DFT results

* Ni2SiGe (space group Pmc21): PBE volume of the unit cell 103.9 Å³, number of formula units Z 2
* Y4N2Br5Cl (space group Cm): PBEsol cell volume V 599.5 Å³, number of formula units Z 2
* Ba₂₃HgSb₈(BO₃)₈ (space group #156): HSEsol unit cell volume (64 atoms) 1535 Å³, volume per atom 23.98 Å³
* barium platinum gold arsenide Ba₃PtAu₂As₃ (space group #155): PBEsol unit cell volume (hexagonal axes, Z = 3) 707.7 Å³, volume per atom 26.21 Å³
* scandium gallium oxide Sc₃GaO (space group #221): MACE-MPA-0 (machine-learned potential) unit-cell volume (Z = 1) 83.73 Å³
* CrPt2Zn (space group P4/mmm): r2SCAN volume of the unit cell 57.20 Å³, number of atoms in the cell 4, volume per atom 14.30 Å³
* L12 TaRh3 (space group Pm-3m): MACE-MPA-0 (machine-learned potential) volume of the unit cell (Z = 1) 59.46 Å³, volume per atom 14.87 Å³
* C₁₃H₂₀O₅ (space group #4): r2SCAN+rVV10 unit cell volume 602.7 Å³, number of formula units Z 2
* magnesium copper tin telluride MgCu₂SnTe₄ (space group #82): PBEsol unit cell volume 467.7 Å³, number of atoms in the cell 16
* ordered Mg₀.₅Cd₀.₂₅Zn₀.₂₅Se (space group #160): MS0 unit-cell volume (hexagonal axes) 625.8 Å³, number of atoms in the cell 24
* ordered GaP₀.₂As₀.₄Sb₀.₄ (space group #119): SevenNet-0 (machine-learned potential) unit cell volume 506.4 Å³, number of atoms in the cell 20
* titanium vanadium molybdenum nitride Ti₄V₃MoN₄ (space group #25): PET-MAD-S 1.6 (machine-learned potential) conventional cell volume 140.7 Å³, number of formula units Z 1
* lithium rhodium fluoride LiRhF₄ (space group #65): PBEsol unit cell volume 136.3 Å³, number of formula units Z 2, volume per atom 11.36 Å³
* CaB₄O₇ (space group #14): PBE0 volume of the conventional unit cell (96 atoms) 961.0 Å³
* rubidium zirconium selenide Rb₃ZrSe₃ (space group #12): r2SCAN+rVV10 volume of the unit cell 1026 Å³, number of atoms in the cell 28
* Cs₂HgIBr₃ (space group #11): r2SCAN+rVV10 cell volume 571.5 Å³, number of atoms in the cell 14
* chromium phosphide CrP₄ (space group #15): PBEsol volume of the unit cell 289.4 Å³, number of atoms in the cell 20, volume per atom 14.47 Å³
* HfPd₁₂Sn₃ intermetallic (space group #123): r2SCAN unit cell volume (16 atoms) 255.4 Å³
* CaZr₂Pt₂ intermetallic (space group #139): r2SCAN+SOC unit cell volume 230.1 Å³, number of atoms in the cell 10
* helvine (Be₃Mn₄Si₃O₁₂S): optB88-vdW unit cell volume (Z = 2) 567.2 Å³
* CuIr₂Sn₂ intermetallic (space group #12): PBEsol cell volume (10 atoms) 175.3 Å³, volume per atom 17.53 Å³
* V₃NiAl intermetallic (space group #11): r2SCAN unit cell volume 130.3 Å³, number of formula units Z 2, volume per atom 13.03 Å³
* cesium palladium nickel hydride Cs₂PdNiH₆ (space group #164): MACE-MPA-0 (machine-learned potential) conventional cell volume (10 atoms) 162.4 Å³
* Sc₂WAl₃ intermetallic (space group #194): r2SCAN unit cell volume 218.0 Å³, number of atoms in the cell 12
* TaTiNi2 (space group P4/mmm): r2SCAN cell volume V 55.35 Å³, number of atoms in the cell 4, volume per atom 13.84 Å³
* scandium oxide Sc₄O (space group #64): r2SCAN unit cell volume (20 atoms) 387.0 Å³
* cesium iron fluoride Cs₂FeF₅ (space group #123): r2SCAN cell volume 174.7 Å³, number of atoms in the cell 8
* SnReS4 (space group Cm): optB88-vdW conventional cell volume 253.1 Å³, number of atoms in the cell 12, volume per atom 21.09 Å³
* Rb₅Li₆B₁₁O₂₂ (space group #5): LDA unit cell volume 1030 Å³, number of atoms in the cell 88, volume per atom 11.71 Å³
* VCrFe intermetallic (space group #129): MACE-MPA-0 (machine-learned potential) unit cell volume 72.81 Å³, number of atoms in the cell 6, volume per atom 12.13 Å³
* LiYAu₂ intermetallic (space group #225): r2SCAN unit cell volume 318.6 Å³, number of atoms in the cell 16
* Ni₃PdGa₈ intermetallic (space group #221): r2SCAN cell volume V (12 atoms) 185.2 Å³, volume per atom 15.43 Å³